Simulation summary

Formula & Symmetry & Method & Total magnetic moment [μB/formula unit] \\
\hline
HfN4SnSr2 & P2/m & DFT-HSE06 & 0.00 \\